Task: estimate the r2SCAN+rVV10 result for R-3 BaSnF6(11-20) on Fm-3m GeTe(111).
Answer: work of interfacial separation 0.22 J/m², shortest distance across the interface 2.76 Å and interface dipole barrier 0.00 eV